Calculated properties

TiRh2Au [P4/mmm] by r²SCAN → size of the spin moment per rhodium atom with spin-orbit interaction included 0.23 Bohr magnetons, spin contribution to the total magnetic moment with SOC 0.40 μB per formula unit
Ca2MnIrO6 [P21/m] by r2SCAN+U → size of the spin moment per manganese atom with spin-orbit interaction included 3.35 Bohr magnetons, size of the spin moment per iridium atom with spin-orbit interaction included 0.68 Bohr magnetons, spin contribution to the total magnetic moment with SOC 2.15 μB per formula unit
Cs2Ca2NpO6 [C2/m] by r2SCAN+U → size of the spin moment per neptunium atom with spin-orbit interaction included 0.99 Bohr magnetons, spin contribution to the total magnetic moment with SOC 0.94 μB per formula unit
NaPtPuO6 [P-31c] by r²SCAN → size of the spin moment per plutonium atom with spin-orbit interaction included 1.14 Bohr magnetons, spin contribution to the total magnetic moment with SOC 0.96 μB per formula unit
Cs3KOs2O8 [P-3m1] by r²SCAN → size of the spin moment per osmium atom with spin-orbit interaction included 0.64 Bohr magnetons, size of the spin moment per oxygen atom with spin-orbit interaction included 0.17 Bohr magnetons
Ni5IrZn2 [P-1] by r²SCAN → size of the spin moment per iridium atom with spin-orbit interaction included 0.32 Bohr magnetons, spin contribution to the total magnetic moment with SOC 2.91 μB per formula unit
Fe2HfGe [Fm-3m] by r²SCAN → size of the spin moment per iron atom with spin-orbit interaction included 0.28 Bohr magnetons
Na3Cr2US6 [C2/m] by r²SCAN → size of the spin moment per chromium atom with spin-orbit interaction included 3.11 Bohr magnetons, size of the spin moment per uranium atom with spin-orbit interaction included 2.00 Bohr magnetons, spin contribution to the total magnetic moment with SOC 8.88 μB per formula unit